DFT (r2SCAN) gives C54 TiSi2 an electron phonon coupling lambda of 0.30, a three lowest branches share of lambda of 22 %, a superconducting temperature of 0.00 K, a superconducting temperature anisotropic of 0.00 K, a Sommerfeld coefficient with phonon enhancement of 3.3 mJ/(K² mol of formula units) and a states of both spins at Fermi level of 0.36 per eV per atom. Experimentally, it has a Sommerfeld coefficient of 3.36 mJ/(mol K²) (face-centred orthorhombic, single crystal, low-temperature heat capacity).

PBEsol+DMFT gives V3Mn2ReCo3Pt3 (P-1, triclinic) an electronic heat capacity coefficient γ of 99.66 mJ/(mol K²).